{"formula": "ZrIn5", "sg": "P4/mmm", "xc": "r2SCAN meta-GGA", "cell volume V (6 atoms) [Å³]": 149.9, "volume per atom [Å³]": 24.98}
{"formula": "NbC", "sg": "Pm-3m", "xc": "r2SCAN+rVV10", "volume of the unit cell [Å³]": 84.30, "number of formula units Z": 3, "volume per atom [Å³]": 14.05}
{"formula": "Mn2AlO2F3", "sg": "Cm", "xc": "r2SCAN+U", "cell volume V [Å³]": 1499, "number of formula units Z": 16, "volume per atom [Å³]": 11.71}
{"formula": "Ca4Ga7AlO16", "sg": "Pmn21", "xc": "r2SCAN meta-GGA", "unit cell volume [Å³]": 568.4, "number of formula units Z": 2}